Computed values

With r2SCAN meta-GGA, we obtain for AlCuNi2 (space group P4/mmm) a nearest neighbours (Ni–Al) of 2.48 Å and a nearest neighbours (Ni–Cu) of 2.48 Å.

With r2SCAN+U, we obtain for InNiAgF6 (space group P-31c) a rms displacement along one axis at 0 K (Ag) of 0.047 Å, a rms displacement along one axis at 0 K (Ni) of 0.045 Å, a rms displacement along one axis at 0 K (In) of 0.040 Å and a rms displacement along one axis at 0 K (F) of 0.068 Å.

Calculations on KCdI2Br (space group P21/m) with r2SCAN+rVV10 yield a field gradient Vzz (K) of 0.67 ×10²¹ V/m², a field gradient's asymmetry (K) of 0.63, a quadrupole coupling size (K) of 0.976 MHz, a highest NQR line (K) of 0.519 MHz, a field gradient Vzz (Cd) of -6.61 ×10²¹ V/m² and a field gradient's asymmetry (Cd) of 0.32.

Calculations on NaAlO2 (space group I-42d) with HSE06 hybrid DFT yield a volume of 12.2 Å³/atom.

With PET-OMAD-S+D3(BJ) (machine-learned potential), we obtain for Zn5MgSe6 (space group Pmm2) a lowest optical phonon at the zone centre (negative if imaginary) of 40.19 cm⁻¹, a mean lattice thermal conductivity at 300 K of 10.62 W/(m K) and a mean lattice thermal conductivity at 300 K with a single isotope of each element of 10.99 W/(m K).

Calculations on RuNiSrSi2 (space group I-4m2) with r2SCAN meta-GGA yield a shear modulus of 64.0 GPa, a Young's modulus of 152 GPa, a Poisson ratio of 0.19, a density of 5.76 g/cm³, a hydrostatic bulk modulus of 66.1 GPa and a universal anisotropy index of 2.0.

Calculations on Ti4Ag2O9 (space group C2/m) with GW (G0W0 from r2SCAN) yield a calculated least direct gap of 3.49 eV, a quasiparticle weight at valence top of 0.74, a quasiparticle weight at conduction bottom of 0.73, a calculated band gap with spin-orbit coupling of 3.45 eV and a calculated least direct gap with spin-orbit coupling of 3.47 eV.

Calculations on I4/mmm In(001) on Fm-3m GeTe(100) with r2SCAN+rVV10 with HSE06 band edges (remark: this method failed a lab check: a barrier's change between two metals on one substrate) yield an electron barrier of 0.28 eV and a hole barrier of 0.00 eV.

Calculations on Pd9Sb2Te (space group P4/mmm) with r2SCAN meta-GGA yield an absorption of a small sphere in water (400 to 700 nm) of 15 μm²/μm³ and an absorption of a small sphere in water (700 to 1350 nm) of 4.6 μm²/μm³.

Calculations on BaInP (space group Pnma) (at 300 K) with r2SCAN+rVV10 yield a lattice thermal conductivity within one 100 nm grain (a) of 1.7 W/(m K), a lattice thermal conductivity within one 100 nm grain (b) of 2.5 W/(m K) and a lattice thermal conductivity within one 100 nm grain (c) of 1.9 W/(m K).

With SG4, we obtain for AlNi4 (space group I4/m) a density of states within about 0.4 eV of the Fermi level of 1.331 states/eV per atom.

With r2SCAN meta-GGA, we obtain for RuMnV6 (space group Amm2) a shear modulus of 67.6 GPa, a Young's modulus of 177 GPa, a Poisson ratio of 0.31, a density of 7.44 g/cm³ and a hydrostatic bulk modulus of 157 GPa.

With r2SCAN meta-GGA, we obtain for TbSF (space group P4/nmm) (T/K = 300) a cubic forces at classical thermal displacements percent of harmonic of 14, a four phonon percent of heat carrying phonons scattering of 5 and a tunnelling percent of conductivity of 4.

Calculations on C on O's site in TiO2(B) (space group C2/m) (site 4i at 0.26 0 0.15, in the growth that favours it most) with r2SCAN with HSE06 band edges (remark: further charges may be stable) yield a formation energy with Fermi level at valence band top (charge 0) of 4.49 eV, a formation energy with Fermi level at valence band top (charge -1) of 7.40 eV and a formation energy with Fermi level at valence band top (charge -2) of 9.91 eV.

With r2SCAN+rVV10, we obtain for Ba2InTiS5 (space group Cmc21) a gap slope with pressure of -19.6 meV/GPa, a calculated gap slope with log volume of 0.95 eV, a calculated least direct gap slope with log volume of 0.79 eV, a log moment slope with log volume of 0.19 and a hydrostatic bulk modulus of 48.4 GPa.

With r2SCAN+D3(BJ), we obtain for Bi2Se3 (space group P-3m1) a lowest optical phonon at the zone centre (negative if imaginary) of 40.75 cm⁻¹.

Calculations on V8Pt (space group I4/mmm) with vdW-DF-C09 (remark: doubtful: it includes the strain energy of another functional's geometry) yield a formation energy of -0.21 eV/atom.

With r2SCAN+rVV10 shifted to the HSE06 gap, we obtain for CsInTe2 (space group C2/c) a calculated onset above band gap of 0.09 eV, an onset of direct absorption at 10 per μm of 2.80 eV, a direct absorption at 589 nm of 0.00 per μm and an efficiency of an ideal solar cell 0.5 μm thick by direct absorption of 13.7 %.

Calculations on Sn3P4 (space group P-43m) with DFT (PBEsol) yield a formation energy of 0.06 eV/atom.

With HSE06 + spin-orbit coupling, we obtain for the junction between Ga0.6875In0.3125P and Mg0.125Zn0.875Se, pseudomorphic on Ga0.6875In0.3125P(110) a hole barrier from the first layer into the second of 0.482 eV, a calculated first layer's gap of 2.149 eV and a calculated second layer's gap of 2.424 eV.

Calculations on PaBiS4 (space group C2/m) with r2SCAN+rVV10 yield a volume of 27.2 Å³/atom.

Calculations on Sn3AlPt4La2 (space group P-4m2) with r2SCAN meta-GGA yield a mean Bader basin volume (La) of 22.5 Å³, a mean Bader basin volume (Pt) of 26.9 Å³, a mean Bader basin volume (Al) of 9.0 Å³ and a mean Bader basin volume (Sn) of 19.4 Å³.

Calculations on n-type carriers in Ba3In2P4O16 (space group P2_1/c) with r2SCAN + spin-orbit coupling yield a Seebeck coefficient at 600 K (doping 1e+18 per cm³) of -499 μV/K, a Seebeck coefficient at 600 K (doping 1e+19 per cm³) of -303 μV/K and a Seebeck coefficient at 600 K (doping 1e+20 per cm³) of -129 μV/K.

Calculations on ZnY2As (space group Amm2) with r2SCAN meta-GGA yield a resistivity times mean free path along worst axis of 67.5 ×10⁻¹⁶ Ω m².